When NiZnAs [P4/nmm] is calculated with SevenNet-l3i5 (machine-learned potential), the cell volume (6 atoms) is 88.58 Å³ and the volume per atom is 14.76 Å³.

We ran SevenNet-l3i5 (machine-learned potential) on A15 Mo3Ge [Pm-3n] and found that its unit-cell volume (Z = 2) is 122.6 Å³.

We ran r2SCAN+rVV10 on AgScTe2 [P-421m] and found that its volume of the unit cell is 211.8 Å³, its number of formula units Z is 2 and its volume per atom is 26.47 Å³.

When SbSe2 [C2/c] is calculated with PET-OMAD-S (machine-learned potential), the conventional cell volume (Z = 8) is 655.9 Å³ and the volume per atom is 27.33 Å³.